CsAsS₆ (Pmn2₁) | r²SCAN+rVV10 | bulk modulus B_0: 12 GPa
InTaSe₂ (P6̄m2) | r²SCAN+rVV10 | bulk modulus B_0: 54 GPa
L12 ScAl₃ | r2SCAN | bulk modulus B_0: 94 GPa [measured: bulk modulus 99 GPa (L1_2, 298 K)]
GaV₂Te₄ (C2/m) | r²SCAN+rVV10 | bulk modulus B_0: 46 GPa
K₃O (P6₃/mcm) | r²SCAN+rVV10 | bulk modulus B_0: 4 GPa
Mo2NbGe2 (P4/mbm) | PBEsol | bulk modulus B_0: 209 GPa
MgLaScIn (F4̄3m) | PBEsol | bulk modulus B_0: 54 GPa
MgZn₃Si₂S₈ (R3̄m) | PET-OMat-S (machine-learned potential) | bulk modulus B_0: 79 GPa
AgGaSeS (Cc) | r2SCAN | bulk modulus B_0: 61 GPa
AgNbS3 (Cmcm) | r2SCAN | bulk modulus B_0: 88 GPa
HfCuSiAs (P4/nmm) | r2SCAN | bulk modulus B_0: 136 GPa
In₅As₃P₂ (R3m) | r²SCAN+rVV10 | bulk modulus B_0: 64 GPa